Compound	Symmetry	Functional	Result
tetragonal NiRhLa$_2$B$_2$N$_2$	P-4m2	HSE06	cell volume V 106.6 Å³; number of atoms in the cell 8; volume per atom 13.32 Å³
ScTaO4	Pc	LDA	cell volume V (Z = 2) 124.8 Å³
orthorhombic GeTiSe$_4$	Cmmm	PBE	cell volume V (12 atoms) 284.7 Å³
monoclinic SnGaAg$_4$Au$_4$	C2	r²SCAN	cell volume V (Z = 2) 358.5 Å³